{"compound": "Ta₄GaC₂As", "space_group": "P6̄m2", "method": "r²SCAN", "unit-cell volume (8 atoms) [Å³]": 113.7}
{"compound": "YSn₂N₃", "space_group": "I4/mmm", "method": "rev-vdW-DF2", "volume of the unit cell [Å³]": 173.7, "number of atoms in the cell": 12}
{"compound": "ordered Ga₀.₅Al₀.₅N", "space_group": "C2/m", "method": "PET-MAD-S 1.6 (machine-learned potential)", "volume of the conventional unit cell (24 atoms) [Å³]": 211.1, "volume per atom [Å³]": 8.796}
{"compound": "ZnSn₂O₃", "space_group": "P4/nmm", "method": "rev-vdW-DF2", "unit-cell volume (12 atoms) [Å³]": 207.7, "volume per atom [Å³]": 17.31}
{"compound": "MgCuAl", "space_group": "I4mm", "method": "PET-MAD-S 1.6 (machine-learned potential)", "unit cell volume (Z = 2) [Å³]": 93.70}
{"compound": "Rb₃KTl₂F₆", "space_group": "C2/m", "method": "r²SCAN", "cell volume V [Å³]": 516.0, "number of formula units Z": 2}
{"compound": "Sc₄Fe₄Ge₇", "space_group": "Fmmm", "method": "GGA-PBE", "unit cell volume [Å³]": 1871, "number of atoms in the cell": 120}
{"compound": "CuAu₅Si", "space_group": "P4/mmm", "method": "r²SCAN", "conventional cell volume (7 atoms) [Å³]": 118.2}